First-principles data

When TeO3 (R-3c) is measured, the standard entropy is 63.48 J/(mol K) (298 K). At the r²SCAN level, β-tellurium trioxide (TeO3) shows a S$_{vib}$(50 K) of 2.0 J/(mol K), a S$_{vib}$(100 K) of 11.2 J/(mol K), a S$_{vib}$(200 K) of 37.6 J/(mol K), a S$_{vib}$(298 K) of 62.4 J/(mol K), a S$_{vib}$(600 K) of 119.6 J/(mol K) and a S$_{vib}$(1000 K) of 167.6 J/(mol K).

At the PBEsol+DMFT level, tetragonal Ru$_{2}$PtCuAl$_{2}$ [P4/mmm] shows a Sommerfeld constant of 17.388 mJ/(mol K²).

According to r²SCAN, Ca$_{2}$HfO$_{6}$Ru [P2$_{1}$/c, monoclinic] has a formation energy relative to the convex hull of 25 meV/atom, an E$_{coh}$ per atom of 6.23 eV atom⁻¹, a N(E$_{F}$) of 0.08 per eV per atom, a γ$_{band}$ of 1.9 mJ/(mol K²), a theoretical density of 6.29 g/cm³ and a ΔH$_{f}$ (incl. SOC) of -2.839 eV atom⁻¹.

According to r²SCAN+rVV10, Ti$_{0.8}$Pb$_{0.2}$O$_{1.8}$ glass (remark: a learned potential made the glass) has a vibrational entropy at 300 K of 2.39 k_B per atom and a zero-point energy of 69.3 meV/atom.

According to r²SCAN, orthorhombic Ni$_{2}$PdSb [Pmmn] has a formation energy relative to the convex hull of 76 meV/atom, an E$_{coh}$ per atom of 4.15 eV atom⁻¹, a N(E$_{F}$) of 0.63 per eV per atom, a γ$_{band}$ of 5.96 mJ/(mol K²), a theoretical density of 10.39 g/cm³ and a ΔH$_{f}$ (incl. SOC) of -0.153 eV atom⁻¹.

According to PBEsol, tetragonal MgBeSi$_{2}$As$_{4}$ [I$\bar{4}$] has a mean coefficient of linear thermal expansion at T = 300 K of 4.308 ppm/°C, an average Grüneisen parameter at 300 K of 0.544, a constant-pressure heat capacity (Cp) at 300 K of 172.48 J/(mol K) and a S_298.15 of 213.44 J/(mol K).

At the r²SCAN level, orthorhombic Y$_{5}$Co$_{2}$Al$_{2}$ [Pbam] shows a formation energy relative to the convex hull of 4 meV/atom, an E$_{coh}$ per atom of 4.42 eV atom⁻¹, a N(E$_{F}$) of 0.54 per eV per atom, a γ$_{band}$ of 11.43 mJ/(mol K²) and a theoretical density of 4.95 g/cm³.

At the r²SCAN, harmonic, at constant volume level, orthorhombic ScHf$_{2}$Sn [Cmcm] (element: Sc) shows a harmonic phonon specific heat C$_{ph}$ at 298 K using the r2SCAN functional of 96.4 J/(mol K).